DFT results

r2SCAN meta-GGA run on Zr5Si in Cmmm finished: ħω_p (intraband, unscreened) = 3.74 eV, lowest principal unscreened plasma frequency = 2.23 eV, first (lowest) plasmon energy = 16.56 eV, localised surface plasmon Q factor (−ε_1/ε_2) for 633 nm light = 0.09, solar absorptance at zero transmittance = 39 %, visible light transmittance of a 10 nm film = 20 %
HSE06 hybrid DFT run on scandium(III) telluride in Fddd, Mg_Sc center, on the 16g position, fractional coordinates 0.12, 0.12, 0.37 finished: charge-state transition level (0/-) referenced to the VBM = 0.00 eV, charge-state transition level (0/-) under the CBM = 0.61 eV
r2SCAN meta-GGA run on ScSi3 in Cmcm (remark: metallic, and in good metals electrons carry most of the heat) finished: κ_el at room temperature from the Wiedemann–Franz relation = 38 W/m·K, ratio of bulk modulus to shear modulus = 1.33, longitudinal wave velocity = 7.77 km/s, S-wave velocity V_S = 4.76 km/s, Debye-averaged speed of sound = 5.26 km/s, Debye temperature = 613 K, theoretical minimum κ_L = 1.5 W/m·K
r2SCAN meta-GGA run on Nb7Ru in I4/mmm finished: number of electrons in occupied 4d states per Nb atom = 4.2, DOS-weighted average of E − E_F over occupied Nb 4d states = -1.86 eV, number of electrons in occupied 4d states per Ru atom = 7.2, DOS-weighted average of E − E_F over occupied Ru 4d states = -2.69 eV
r2SCAN meta-GGA run on ordered ScSe0.25S0.75 in Cmmm, B_i center finished: interstitial boron binding energy = -3.14 eV, ΔV_rel(B_i) = 20.0 Å³, difference in total cell magnetic moment (with minus without one interstitial B atom) = 0.00 Bohr magnetons
r2SCAN meta-GGA run on Li4GeIrO6 in C2, 193Ir Mössbauer spectrum finished: isomer shift (IS) at the Ir site relative to Ir metal = -0.95 mm/s
HSE06 hybrid DFT run on Hf2NbC3 in P-3m1, neutral Nb-on-Hf antisite, 24-atom cell, from the pure elements (remark: doubtful: it includes the strain energy of another functional's geometry) finished: defect formation enthalpy ΔH_f = 0.83 eV
r²SCAN+rVV10 run on BiAtCl2 in C2/m finished: electron affinity E_EA of the free-standing monolayer = 3.92 eV, layer height h from lowest to highest nucleus = 3.78 Å, interlayer d-spacing of the bulk = 6.39 Å, shortest interlayer contact = 3.73 Å
r2SCAN meta-GGA run on terbium thiophosphate in I4_1/acd (remark: 4f levels left out) finished: E_above_hull = 0.0 meV atom⁻¹, mass density = 3.83 g cm⁻³
r2SCAN meta-GGA run on Mo3SnN in Pm-3m finished: intraband plasma frequency = 4.25 eV, rms electron group velocity at E_F = 4.32 ×10⁵ m/s, interconnect figure of merit ρλ = 13.2 ×10⁻¹⁶ Ω m²
SG4 run on Zr4AuAg in P4/mmm, (110) surface, 9.2 Å film (remark: doubtful: it includes the strain energy of another functional's geometry) finished: surface energy γ = 1.90 J m-2
r2SCAN meta-GGA run on tiemannite (mercuric selenide) finished: mass density = 7.84 g cm⁻³, energy above the convex hull of competing phases = -151 meV atom⁻¹, D(E_F) = 0.01 per eV per atom [observed: density = 8.24 g/cm³ (zincblende, calculated from unit cell)]